Calculated properties

V₆WAl₂ [P-31m]
functional: r2SCAN
theoretical band-gap energy (incl. SOC): 0.00 eV